Calculated properties

Task: estimate the r²SCAN+rVV10 result for AsBaGe (P-6m2).
Answer: unit-cell volume (3 atoms) 85.95 Å³ and volume per atom 28.65 Å³